First-principles data

DFT-r2SCAN gives PdPtAu2 (space group R3m) an enthalpy of formation of -0.01 eV per atom.

PET-OMat-S (machine-learned potential) predicts that the lanthanum palladium germanide LaPd3Ge (space group Imma) has a bulk modulus K of 88 GPa.

r²SCAN+rVV10 predicts that a-Si–C–N–H (17 at.% Si, 64 at.% C, 5 at.% N and 14 at.% H, density 2.744 g/cm³) (remark: a learned potential made the glass; the glass is under strong stress; this method failed its lab check; its conductivities tend to be low) has a diffuson thermal conductivity (Allen-Feldman) at room temperature of 1.32 W/m·K and a thermal diffusivity coefficient at room temperature of 0.644 mm²/s.

r²SCAN+rVV10 shifted to the HSE06 gap gives Ba2ZnBiP (space group P21/m) a refractive index along the b axis at 589 nm of 3.86, a RI at 589 nm (vibration direction 30° from a) of 3.57 and a RI at 589 nm (13° from the c axis) of 3.58.

PET-OMAD-S (machine-learned potential) gives intermetallic Nb3Ta2Mo2 (space group R-3m) (remark: without LO-TO splitting) an ω_max(Γ) of 216 cm^-1.

r²SCAN+rVV10 gives the yttrium cobalt bromide YCoBr (space group P-3m1) a net magnetization of 0.36 μ_B/atom.

r²SCAN+U predicts that Zn5MnO4(BO3)2 (space group Pmc21) has a bare plasma frequency ωpl of 0.99 eV, a square root of the mean-square Fermi velocity of 1.82 ×10⁵ m/s, a ρλ of 100 ×10⁻¹⁶ Ω m², a minimum unscreened plasma frequency of 0.23 eV, a highest plasma frequency ωp in any direction of 1.31 eV and a figure of merit ρλ along the optimal transport axis of 56.8 ×10⁻¹⁶ Ω m².

DFT-r2SCAN gives TiMo2Pt (space group Ama2) a calculated bandgap energy of 0.00 eV.

r²SCAN+U gives Ruddlesden–Popper dipotassium nickel tetrafluoride (remark: without LO-TO splitting) an ω_max(Γ) of 456 cm^-1.

r²SCAN+rVV10 gives F-43m BP(100) grown on Ia-3 Lu2O3(100) a shortest nearest-neighbor distance across the interface of 1.37 Å and an interfacial dipole energy of 3.10 eV.

DFT-r2SCAN gives KHg2RhF8 (space group P2/m) an average Bader volume of K of 17.3 Å^3, an average Bader volume of Hg of 18.6 Å^3, an average Bader volume of Rh of 11.9 Å^3 and an average Bader volume of F of 13.1 Å^3.

DFT-PBEsol gives intermetallic SrZn2MgGa (space group I4mm) a lowest zone-center optical phonon frequency (negative if imaginary) of 16.11 cm^-1.

r²SCAN + spin-orbit coupling gives ThGeS (space group I4/mmm) (remark: The undoped crystal's own electrons and holes change the coefficient by 10 μV/K or more up to 10²¹ per cm³ at 300 K, up to 10²¹ at 600 K and up to 10²¹ at 900 K, and the second set's often at heavier doping and lower temperature too. Those values hang on the overlap, and on giving electrons and holes the same relaxation time. r2SCAN can close a real gap. HSE06 gives these bands no gap) a σ/τ (undoped, 300 K) of 380 ×10¹⁸ per Ω m s, a σ/τ (undoped, 600 K) of 350 ×10¹⁸ per Ω m s and a σ/τ (undoped, 900 K) of 340 ×10¹⁸ per Ω m s.

DFT-r2SCAN gives intermetallic Ba3Ca2Ag2 (space group C2/m) a DOS at EF of 0.99 per eV per atom.

DFT-r2SCAN predicts that intermetallic LaMgZn2Al (space group I-4m2) has a bare plasma frequency ωpl of 4.60 eV, a square root of the mean-square Fermi velocity of 6.02 ×10⁵ m/s, a ρλ of 14.9 ×10⁻¹⁶ Ω m², a minimum unscreened plasma frequency of 4.59 eV, a highest plasma frequency ωp in any direction of 4.62 eV and a figure of merit ρλ along the optimal transport axis of 14.6 ×10⁻¹⁶ Ω m².

DFT-HSE06 gives the S 2p3/2 core level of BiSc3S6 (space group P21/m) a binding energy with respect to the top of the valence band of 159.82 eV.

DFT-r2SCAN gives MgAu11 (space group Cmmm) a density of states at the Fermi level with spin-orbit coupling of 0.29 per eV per atom.

DFT-r2SCAN gives intermetallic HfPtCu (space group Cmcm) an average Bader volume of Hf of 13.1 Å^3, an average Bader volume of Pt of 22.9 Å^3 and an average Bader volume of Cu of 13.3 Å^3.

r²SCAN shifted to the HSE06 gap gives the rubidium silver fluoride RbAg2F7 (space group C2/c) a direct absorption edge (α = 1 μm⁻¹) of 3.11 eV, a calculated E_onset − Eg of 0.14 eV, a direct absorption edge (α = 10 μm⁻¹) of 3.26 eV, an optical absorption coefficient for vertical transitions at a wavelength of 589 nm of 0.00 per μm and an ideal solar cell efficiency η (thickness L = 0.5 μm, direct absorption) of 3.4 %.

r²SCAN, quasi-harmonic to first order predicts that m-zirconium(IV) oxide has a r2SCAN-calculated average linear thermal expansivity at room temperature of 6.1 ppm/K, a linear thermal expansivity α averaged from 300 K to 1000 K using the r2SCAN meta-GGA of 7.3 ppm/K, a thermodynamic Gruneisen parameter γth at room temperature from the r2SCAN meta-GGA of 1.26, an αV BT (300 K, r²SCAN) of 3.34 MPa/K, an axial thermal expansivity along a at room temperature from r²SCAN of 5.7 ppm/K and an axial thermal expansivity along b at room temperature from r²SCAN of 1.9 ppm/K. As measured, ZrO2 (P21/c) has a linear thermal expansion coefficient of 8 10⁻⁶/K (monoclinic, approximate) and a linear thermal expansion coefficient of 7.59 10⁻⁶/K (monoclinic, 298 to 1273 K).

r²SCAN+U+rVV10 gives Li6CrI8 (space group I4/mmm) a saturation magnetic polarisation Js of 0.11 T.

r²SCAN+rVV10 predicts that C14H13N3O3 (space group Cc) has an atomic volume of 9.0 A^3/atom.

DFT-HSE06 gives CsBaSiO3(OH) (space group P21) a calculated bandgap energy of 5.34 eV.

DFT-PBEsol predicts that LiC2O2 (space group C2/m) (+1% biaxial strain in the (010) plane) has a lowest zone-center optical phonon frequency (negative if imaginary) of 86.87 cm^-1.